DFT results

r²SCAN gives Li3AgCl4 in R3m a density of 2.03 g/cm³.
r²SCAN predicts that LiMnAs in P42/mmc has a density of 4.26 g/cm³, an energy above competing phases of 63 meV/atom and a cohesive energy of 3.21 eV/atom. In experiments on LiMnAs (LiMnP type, P4/nmm), the density is 4.02 g/cm³ (measured density).